How well do first-principles methods describe NiAs-type MgPo (P63/mmc)?

Density. Measurements give 6.7 g/cm³ (NiAs type, calculated from lattice parameters). Calculations give 6.91 g/cm³ with HSEsol, 6.69 g/cm³ with r²SCAN and 6.8 g/cm³ with r2SCAN+rVV10.